Calculated properties

MnPdPtO6 (space group P312, no. 149) / TASK (remark: another spin order may be lower) / magnetic moment per formula unit: 3.00 μB
CuAlBr4 (space group P-42c) / DFT (r2SCAN) / total spin moment: 0.00 μB/formula unit
Y3P2S (space group Immm) / DFT (r2SCAN) / total spin moment: 0.00 μB/formula unit
La2RuSi3 (space group P6/mmm, no. 191) / DFT (r2SCAN) / total magnetic moment: 0.00 μB/formula unit
Ir2Co3 (space group Immm, no. 71) / DFT (r2SCAN) (remark: another spin order may be lower) / net magnetic moment: 6.20 μB per formula unit
MgTi3O4 (space group R3, no. 146) / r2SCAN+U (remark: the magnetic order is undecided) / net magnetic moment: 0.09 μB per formula unit
ZnPt3O8 (space group R-3m, no. 166) / r2SCAN+rVV10 / net magnetic moment: 2.00 μB/formula unit
Ga2BAs3 (space group Cmc21, no. 36) / DFT (r2SCAN) / net magnetic moment: 0.00 μB per formula unit